Task: estimate the r²SCAN result for ScNiGa2 (Cmcm).
Answer: maximum phonon energy 34 meV

Task: estimate the r²SCAN+U result for CoMg6MnO8 (P4/mmm) (temp. 300 K).
Answer: grain-interior phonon thermal conductivity parallel to a at 100 nm grain size 12 W/m-K, intragranular κ_lat along the b axis (grain size 100 nm) 12 W/m-K and κL ∥ c (within one 100 nm grain) 12 W/m-K

Q: What does r²SCAN+U give for Co2O12Y5 (P1)?
A: The elastic stiffness constant C24 is 15.7 GPa, the elastic stiffness constant C25 is 0.3 GPa, the elastic stiffness constant C26 is -0.7 GPa, the elastic stiffness constant C34 is 2.3 GPa, the elastic stiffness constant C35 is 1.3 GPa and the elastic stiffness constant C36 is 0.0 GPa.

Task: estimate the LDA result for SrTe (P63/mmc) (at 6 GPa).
Answer: softest optical mode frequency at q = 0 (negative if unstable) 101.2 cm⁻¹